Formula  Space group  System  Method  d_max from Na to its first coordination shell [Å]  Strain along the (001) plane normal [%]
Na2BeGeSe3S  P1  -0.75% biaxial strain in the (001) plane  r²SCAN  2.955  0.651